At the PBEsol+SOC level, BaMg2LaCu (P4/mmm, no. 123) shows a density of states N(E) averaged over approximately E_F ± 0.2 eV of 1.046 states/eV per atom.